First-principles data

At the r2SCAN level, orthorhombic Sr2Au3In5 (Cmc21) shows an electrons per atom (filled shells, Au 5d) of 9.6, a band centre from the Fermi level (filled shells, Au 5d) of -4.88 eV, an electrons per atom (filled shells, In 5s) of 1.4, a band centre from the Fermi level (filled shells, In 5s) of -5.37 eV, an electrons per atom (filled shells, In 5p) of 2.3 and a band centre from the Fermi level (filled shells, In 5p) of -2.79 eV.
At the GW (G0W0@r2SCAN) level, K3CuC4N4 (R3c) shows a computed widest gap near the Fermi level of 6.525 eV and a computed gap between filled and empty levels of 6.525 eV.
According to r2SCAN, tetragonal MnCuZn4 (P4/mmm) has a plasma frequency of 7.22 eV, a rms Fermi velocity of 9.63 ×10⁵ m/s, a resistivity times mean free path of 10.1 ×10⁻¹⁶ Ω m², a lowest plasma frequency of 6.96 eV, a highest plasma frequency of 7.34 eV and a resistivity times mean free path along best axis of 9.54 ×10⁻¹⁶ Ω m².
According to r2SCAN, a (100) slab of triclinic Ba7Fe(BO3)6 (P-1) (outermost layer B, subsurface O, from the bulk band edges) has a surface ionization energy of 5.22 eV.